crystal	symmetry	theory	result	experimental value
Ca3TiTa3N8	R-3m	DFT-r2SCAN	energy above hull (E_hull) 41 meV/atom; cohesive energy (E_coh) 6.33 eV atom⁻¹; DOS at EF 0.15 per eV per atom; γ_bare 5.4 mJ/(mol K²); density 7.31 g cm⁻³; formation enthalpy with spin-orbit coupling -1.457 eV atom⁻¹	-
Ag2PF6	#15	DFT-r2SCAN	energy above hull (E_hull) 38 meV/atom; cohesive energy (E_coh) 3.74 eV atom⁻¹; DOS at EF 0.012 per eV per atom; γ_bare 0.27 mJ/(mol K²); density 4.93 g cm⁻³	-
MgPa8S17	C2/m	DFT-r2SCAN	energy above hull (E_hull) 0.0 meV/atom; cohesive energy (E_coh) 5.87 eV atom⁻¹; DOS at EF 0.33 per eV per atom; γ_bare 20.0 mJ/(mol K²); density 6.81 g cm⁻³; formation enthalpy with spin-orbit coupling -1.911 eV atom⁻¹	-
RuTl3Na3O8	#12	DFT-r2SCAN	energy above hull (E_hull) 21 meV/atom; cohesive energy (E_coh) 3.77 eV atom⁻¹; DOS at EF 0.06 per eV per atom; γ_bare 2.2 mJ/(mol K²); density 7.20 g cm⁻³; formation enthalpy with spin-orbit coupling -1.182 eV atom⁻¹	-
AlPt4Mg2La	#166	DFT-r2SCAN	energy above hull (E_hull) 68 meV/atom; cohesive energy (E_coh) 5.21 eV atom⁻¹; DOS at EF 0.40 per eV per atom; γ_bare 7.60 mJ/(mol K²); density 11.28 g cm⁻³; formation enthalpy with spin-orbit coupling -0.964 eV atom⁻¹	-
NiAs	#187	DFT-r2SCAN	energy above hull (E_hull) 81 meV/atom; cohesive energy (E_coh) 3.98 eV atom⁻¹; DOS at EF 0.56 per eV per atom; γ_bare 2.66 mJ/(mol K²); density 7.75 g cm⁻³	NiAs (nickeline, P63/mmc): density = 7.78 g/cm³ (from specific gravity)
NiCa2AtO6	#14	r2SCAN+U	energy above hull (E_hull) 18 meV/atom; DOS at EF 0.05 per eV per atom; γ_bare 1.2 mJ/(mol K²); density 5.90 g cm⁻³; formation enthalpy with spin-orbit coupling -1.744 eV atom⁻¹	-
La2GeSi3	#25	DFT-r2SCAN	energy above hull (E_hull) 51 meV/atom; cohesive energy (E_coh) 4.96 eV atom⁻¹; DOS at EF 0.60 per eV per atom; γ_bare 8.46 mJ/(mol K²); density 5.38 g cm⁻³	-
InCu2Pt9	#123	DFT-r2SCAN	energy above hull (E_hull) 18 meV/atom; cohesive energy (E_coh) 5.33 eV atom⁻¹; DOS at EF 0.82 per eV per atom; γ_bare 23.0 mJ/(mol K²); density 18.41 g cm⁻³; formation enthalpy with spin-orbit coupling -0.198 eV atom⁻¹	-
Cu2O2F	#15	DFT-r2SCAN	energy above hull (E_hull) 89 meV/atom; cohesive energy (E_coh) 3.80 eV atom⁻¹; DOS at EF 0.14 per eV per atom; γ_bare 1.60 mJ/(mol K²); density 5.36 g cm⁻³	-
SnRu2LaP	#129	DFT-r2SCAN	energy above hull (E_hull) 56 meV/atom; cohesive energy (E_coh) 5.39 eV atom⁻¹; DOS at EF 0.70 per eV per atom; γ_bare 8.30 mJ/(mol K²); density 8.67 g cm⁻³; formation enthalpy with spin-orbit coupling -0.760 eV atom⁻¹	-
Ag6InO11N	#42	DFT-r2SCAN	energy above hull (E_hull) 0.0 meV/atom; cohesive energy (E_coh) 3.34 eV atom⁻¹; DOS at EF 0.35 per eV per atom; γ_bare 15.8 mJ/(mol K²); density 6.53 g cm⁻³	-